crystal	symmetry	system	method	remark	result
rhombohedral MgGeTe2	R-3m	arsenic substitutional on germanium (AsGe), in the growth that favours it most	r²SCAN+rVV10 with HSE06 band edges	-	ΔE_f(q = +1) with the Fermi energy at the VBM 0.38 eV; ΔE_f(q = -1) with the Fermi energy at the VBM 1.25 eV
BaZnO2	P3121	F on O's site, in the growth that favours it most	r²SCAN with HSE06 band edges	further charges may be stable	ΔE_f(q = +1) with the Fermi energy at the VBM -1.66 eV
tetragonal Ag2ZnSiTe4	I-4	aluminum substitutional on silicon (AlSi), in the growth that favours it most	r²SCAN+rVV10 with HSE06 band edges	-	ΔE_f(q = 0) with the Fermi energy at the VBM 0.72 eV; ΔE_f(q = -1) with the Fermi energy at the VBM 0.77 eV
BaSi2-type BaGe2	-	antimony substitutional on germanium (SbGe), site 4c at 0.42 0.25 0.59, in the growth that favours it most	r²SCAN with HSE06 band edges	-	ΔE_f(q = +1) with the Fermi energy at the VBM 0.01 eV; ΔE_f(q = 0) with the Fermi energy at the VBM 0.94 eV
monoclinic Sr2ScSbO6	-	hydrogen interstitial (H_i), in the growth that favours it most	r²SCAN with HSE06 band edges	-	ΔE_f(q = +1) with the Fermi energy at the VBM -1.53 eV; ΔE_f(q = 0) with the Fermi energy at the VBM 3.34 eV; ΔE_f(q = -1) with the Fermi energy at the VBM 7.02 eV
monoclinic Ti2Pt2SnSi	Pm	indium substitutional on silicon (InSi), site 1b at 0.62 0.5 0.37, in the growth that favours it most	r²SCAN with HSE06 band edges	-	ΔE_f(q = 0) with the Fermi energy at the VBM 0.43 eV; ΔE_f(q = -1) with the Fermi energy at the VBM 0.46 eV
cubic BiCoSe	P2_13	cobalt-site vacancy (VCo), in the growth that favours it most	r²SCAN with HSE06 band edges	further charges may be stable	ΔE_f(q = -3) with the Fermi energy at the VBM 3.23 eV
orthorhombic LaCuHf2N4	Cmcm	magnesium substitutional on copper (MgCu), in equilibrium with the phases into which the crystal would decompose	r²SCAN with HSE06 band edges	further charges may be stable	ΔE_f(q = 0) with the Fermi energy at the VBM 0.95 eV
BiCuPdSe3	P212121	Ho on Bi's site, in the growth that favours it most	r²SCAN with HSE06 band edges	-	ΔE_f(q = 0) with the Fermi energy at the VBM 1.16 eV
trigonal Cs2ZrF6	P-3m1	fluorine-site vacancy (VF), in the growth that favours it most	r²SCAN with HSE06 band edges	-	ΔE_f(q = +1) with the Fermi energy at the VBM -5.96 eV; ΔE_f(q = 0) with the Fermi energy at the VBM 1.17 eV; ΔE_f(q = -1) with the Fermi energy at the VBM 9.79 eV
monoclinic Cu2MgSiTeSe3	Cm	fluorine substitutional on selenium (FSe), site 2a at 0.89 0 0.74, in the growth that favours it most	r²SCAN with HSE06 band edges	-	ΔE_f(q = +1) with the Fermi energy at the VBM 1.23 eV; ΔE_f(q = -1) with the Fermi energy at the VBM 3.39 eV
orthorhombic Ag2SnTe2S	Cmc2_1	antisite silver on the tin sublattice (AgSn), in the growth that favours it most	r²SCAN+rVV10 with HSE06 band edges	further charges may be stable	ΔE_f(q = 0) with the Fermi energy at the VBM 1.54 eV; ΔE_f(q = -1) with the Fermi energy at the VBM 1.57 eV; ΔE_f(q = -2) with the Fermi energy at the VBM 1.94 eV; ΔE_f(q = -3) with the Fermi energy at the VBM 3.04 eV
arsenopyrite-type RuSbTe	P2_1/c	hydrogen interstitial (H_i), in the growth that favours it most	r²SCAN with HSE06 band edges	further charges may be stable	ΔE_f(q = +1) with the Fermi energy at the VBM 0.70 eV
tetragonal SrCu2O2	I4_1/amd	hydrogen interstitial (H_i), in the growth that favours it most	r²SCAN with HSE06 band edges	-	ΔE_f(q = +1) with the Fermi energy at the VBM 0.46 eV; ΔE_f(q = 0) with the Fermi energy at the VBM 2.28 eV; ΔE_f(q = -1) with the Fermi energy at the VBM 4.43 eV
monoclinic Au3SnP7	P2_1/m	hydrogen interstitial (H_i), in the growth that favours it most	r²SCAN with HSE06 band edges	-	ΔE_f(q = +1) with the Fermi energy at the VBM 1.30 eV; ΔE_f(q = 0) with the Fermi energy at the VBM 1.76 eV; ΔE_f(q = -1) with the Fermi energy at the VBM 2.23 eV
monoclinic AgMg2InSe4	Cm	tin substitutional on indium (SnIn), in the growth that favours it most	r²SCAN+rVV10 with HSE06 band edges	further charges may be stable	ΔE_f(q = +1) with the Fermi energy at the VBM -0.06 eV; ΔE_f(q = -1) with the Fermi energy at the VBM 1.82 eV
monoclinic SiSe2	P2_1/c	aluminum substitutional on silicon (AlSi), site 4e at 0.36 0.2 0.36, in the growth that favours it most	r²SCAN+rVV10 with HSE06 band edges	further charges may be stable	ΔE_f(q = 0) with the Fermi energy at the VBM 0.75 eV; ΔE_f(q = -1) with the Fermi energy at the VBM 1.62 eV
orthorhombic BaSbO2Cl	Cmcm	chlorine-site vacancy (VCl), in the growth that favours it most	r²SCAN with HSE06 band edges	-	ΔE_f(q = +1) with the Fermi energy at the VBM -0.93 eV
orthorhombic NaW2O5(AsO4)	P2_12_12_1	fluorine substitutional on oxygen (FO), site 4a at 0.05 0.75 0.9, in the growth that favours it most	r²SCAN with HSE06 band edges	further charges may be stable	ΔE_f(q = +1) with the Fermi energy at the VBM -2.17 eV
monoclinic LiTlNd2Mo4O16	C2/c	molybdenum-site vacancy (VMo), site 8f at 0.01 0.25 0.65, in the growth that favours it most	r²SCAN with HSE06 band edges	-	ΔE_f(q = -6) with the Fermi energy at the VBM 18.22 eV
rhombohedral CaZr(SO4)3	R3c	antisite zirconium on the calcium sublattice (ZrCa), in the growth that favours it most	r²SCAN with HSE06 band edges	further charges may be stable	ΔE_f(q = +2) with the Fermi energy at the VBM -5.66 eV
monoclinic AuAsO4	C2/c	carbon substitutional on oxygen (CO), site 8f at 0.02 0.23 0.07, in equilibrium with the phases into which the crystal would decompose	r²SCAN with HSE06 band edges	further charges may be stable	ΔE_f(q = +2) with the Fermi energy at the VBM 3.98 eV; ΔE_f(q = +1) with the Fermi energy at the VBM 4.76 eV; ΔE_f(q = 0) with the Fermi energy at the VBM 5.50 eV
cubic ZrW2O8	P2_13	erbium substitutional on zirconium (ErZr), in the growth that favours it most	r²SCAN with HSE06 band edges	-	ΔE_f(q = 0) with the Fermi energy at the VBM 1.79 eV; ΔE_f(q = -1) with the Fermi energy at the VBM 3.27 eV
monoclinic Hf3N4	C2/m	hydrogen interstitial (H_i), in the growth that favours it most	r²SCAN with HSE06 band edges	-	ΔE_f(q = +1) with the Fermi energy at the VBM -0.79 eV; ΔE_f(q = 0) with the Fermi energy at the VBM 1.09 eV; ΔE_f(q = -1) with the Fermi energy at the VBM 3.62 eV
tetragonal Na5Pr4Si4O16F	I-4	nitrogen substitutional on oxygen (NO), site 8g at 0.05 0.18 0.22, in the growth that favours it most	r²SCAN with HSE06 band edges	-	ΔE_f(q = 0) with the Fermi energy at the VBM 2.21 eV; ΔE_f(q = -1) with the Fermi energy at the VBM 4.80 eV
tetragonal Cu2MgSnTe4	I-42m	zinc substitutional on copper (ZnCu), in the growth that favours it most	r²SCAN+rVV10 with HSE06 band edges	-	ΔE_f(q = +1) with the Fermi energy at the VBM -0.07 eV; ΔE_f(q = 0) with the Fermi energy at the VBM 0.83 eV
Mg3ZnO4	P-43m	Mg on Zn's site, in the growth that favours it most	r²SCAN with HSE06 band edges	-	ΔE_f(q = 0) with the Fermi energy at the VBM 0.26 eV
Cu2ZnSnS4	Pmn21	Al on Zn's site, in the growth that favours it most	r²SCAN with HSE06 band edges	further charges may be stable	ΔE_f(q = +1) with the Fermi energy at the VBM -0.16 eV
tetragonal Ag2BeSiS4	I-4	silicon-site vacancy (VSi), in the growth that favours it most	r²SCAN with HSE06 band edges	further charges may be stable	ΔE_f(q = +2) with the Fermi energy at the VBM 0.88 eV; ΔE_f(q = +1) with the Fermi energy at the VBM 1.59 eV; ΔE_f(q = 0) with the Fermi energy at the VBM 2.49 eV; ΔE_f(q = -2) with the Fermi energy at the VBM 5.35 eV; ΔE_f(q = -3) with the Fermi energy at the VBM 7.31 eV; ΔE_f(q = -4) with the Fermi energy at the VBM 10.02 eV
orthorhombic Bi2SiO5	Cmc2_1	hydrogen interstitial (H_i), in the growth that favours it most	r²SCAN with HSE06 band edges	-	ΔE_f(q = +1) with the Fermi energy at the VBM -1.41 eV; ΔE_f(q = -1) with the Fermi energy at the VBM 5.19 eV
4H-AlN	P6_3mc	antisite nitrogen on the aluminum sublattice (NAl), site 2a at 0 0 0, in the growth that favours it most	r²SCAN with HSE06 band edges	further charges may be stable	ΔE_f(q = +2) with the Fermi energy at the VBM 5.51 eV; ΔE_f(q = +1) with the Fermi energy at the VBM 6.88 eV; ΔE_f(q = 0) with the Fermi energy at the VBM 9.23 eV; ΔE_f(q = -1) with the Fermi energy at the VBM 12.07 eV; ΔE_f(q = -2) with the Fermi energy at the VBM 15.95 eV
SrCa(CO3)2	Pmc21	Ca vacancy, in the growth that favours it most	r²SCAN with HSE06 band edges	further charges may be stable	ΔE_f(q = -1) with the Fermi energy at the VBM 3.72 eV; ΔE_f(q = -2) with the Fermi energy at the VBM 6.15 eV